Simulation summary

Calculations on Ge(100) on MgGeP2(001) with r2SCAN+rVV10 with HSE06 band edges (remark: this method missed its lab check) yield an Ev(Ge) - Ev(MgGeP2) of 1.16 eV and an Ec(Ge) - Ec(MgGeP2) of -0.25 eV.

With r2SCAN+rVV10 with HSE06 band edges, we obtain for Fm-3m BaS(100) on Fm-3m Na2S(110) an Ev(BaS) - Ev(Na2S) of 0.188 eV and an Ec(BaS) - Ec(Na2S) of -0.333 eV.